compound; symmetry; theory; result
NbW2ReSe8; P3m1; PBE+D3(BJ); unit cell volume (12 atoms) 240.4 Å³
La2Ni4AuSi3; P-4m2; r²SCAN; "cell volume 167.4 Å³; number of atoms in the cell 10"
3R-molybdenum disulfide; R3m; HSE06+D3(BJ); unit cell volume (hexagonal axes, 9 atoms) 149.1 Å³
CsMoSO6; P312; MACE-MPA-0 (machine-learned potential); "volume of the unit cell 147.6 Å³; number of formula units Z 1"
PrPt4B; P6/mmm; r²SCAN+rVV10; "cell volume V 196.9 Å³; number of formula units Z 2"
Sr3Pb3N2Bi2; P-3m1; PET-OMat-S (machine-learned potential); volume of the unit cell (20 atoms) 575.3 Å³
Hf2CuGe4; Cmcm; r²SCAN; "unit cell volume 471.0 Å³; number of atoms in the cell 28"
Sm2O2Te; I4/mmm; PET-OMat-S (machine-learned potential); unit cell volume (Z = 2) 206.3 Å³
monoclinic lithium carbonate; -; B3LYP; "cell volume V 237.8 Å³; number of formula units Z 4"
ScB3N4; P-4m2; GFN1-xTB (tight binding); conventional cell volume (8 atoms) 56.43 Å³
Ta3Mo2CrN6; P3m1; PBEsol; "unit cell volume 118.7 Å³; number of formula units Z 1"
LiBaAs; P-6m2; r²SCAN+rVV10; "unit cell volume 80.40 Å³; number of atoms in the cell 3"